Calculated properties

Task: estimate the HSE06+D3(BJ) result for TaSe2 in No. 166.
Answer: unit cell volume (hexagonal axes) 186.0 Å³, number of atoms in the cell 9 and volume per atom 20.67 Å³

Q: What does AM05 give for wurtzite ZnO in P63mc?
A: The unit cell volume is 47.63 Å³, the number of formula units Z is 2 and the volume per atom is 11.91 Å³.

Task: estimate the DFT (LDA) result for KLaTi2O6 in No. 123.
Answer: unit cell volume (Z = 1) 114.9 Å³

Task: estimate the DFT (LDA) result for SnSSe in No. 164.
Answer: unit cell volume (Z = 2) 139.2 Å³

Q: What does DFT-PBEsol give for InGaPSb in No. 156?
A: The unit cell volume is 107.5 Å³ and the number of formula units Z is 1.

Q: What does DFT (r2SCAN) give for LaMgZn2 in No. 123?
A: The unit cell volume (Z = 1) is 86.24 Å³.

Task: estimate the DFT-PBEsol result for K2LiAs in No. 160 (remark: doubtful: two programs disagree under PBEsol).
Answer: unit cell volume (hexagonal axes, 12 atoms) 349.3 Å³

Task: estimate the vdW-DF-cx result for Be in P63/mmc.
Answer: unit cell volume (2 atoms) 16.02 Å³ and volume per atom 8.010 Å³

Task: estimate the DFT (r2SCAN) result for MoNi5Si6 in No. 99.
Answer: unit cell volume (Z = 1) 142.7 Å³ and volume per atom 11.89 Å³

Task: estimate the DFT (LDA) result for α-ZnCl2.
Answer: unit cell volume (12 atoms) 263.9 Å³ and volume per atom 21.99 Å³

Q: What does r2SCAN+U+rVV10 give for Cs6Mn3Cl14 in No. 143?
A: The unit cell volume (Z = 1) is 804.3 Å³.

Task: estimate the DFT (r2SCAN) result for Sr2TmNbO6 in No. 44.
Answer: unit cell volume (20 atoms) 284.2 Å³

Task: estimate the DFT-PBEsol result for Ba2SO in No. 58.
Answer: unit cell volume 212.3 Å³ and number of atoms in the cell 8

Q: What does DFT-PBE give for GeCSi3 in Cm?
A: The unit cell volume (Z = 4) is 332.2 Å³.

Task: estimate the PET-OMat-S (machine-learned potential) result for Mg2AuGa3 in Pmm2 (remark: doubtful: it relaxed to a cell whose proportions differ from the given one's by over 8%).
Answer: unit cell volume 112.4 Å³, number of atoms in the cell 6 and volume per atom 18.74 Å³

Q: What does DFT-PBEsol give for Ba5Mg in C2/m?
A: The unit cell volume is 617.4 Å³, the number of formula units Z is 2 and the volume per atom is 51.45 Å³.

Task: estimate the BEEF-vdW result for ZrSnS3Se in No. 156.
Answer: unit cell volume 156.7 Å³, number of atoms in the cell 6 and volume per atom 26.11 Å³

Task: estimate the DFT-PBEsol result for TiO in Pm-3m.
Answer: unit cell volume (Z = 3) 65.62 Å³

Q: What does DFT (r2SCAN) give for VRu2Ga in No. 225?
A: The unit cell volume is 213.8 Å³ and the number of atoms in the cell is 16.

Q: What does DFT-PBE give for 2H-ZnS?
A: The unit cell volume is 82.32 Å³, the number of atoms in the cell is 4 and the volume per atom is 20.58 Å³.

Q: What does DFT (r2SCAN) give for V5Pt in C2/m?
A: The unit cell volume is 161.3 Å³ and the number of atoms in the cell is 12.

Q: What does r2SCAN+U give for RbCuCoO2 in P2/c?
A: The unit cell volume (Z = 2) is 163.1 Å³.

Task: estimate the DFT-PBEsol result for La2FeAlO6 in No. 225 (remark: doubtful: the run may have ended in a false, metastable or unconverged electronic or spin state).
Answer: unit cell volume (Z = 4) 452.2 Å³ and volume per atom 11.31 Å³

Task: estimate the r2SCAN+U result for Fe7Ti5O18 in P1.
Answer: unit cell volume (Z = 1) 315.9 Å³ and volume per atom 10.53 Å³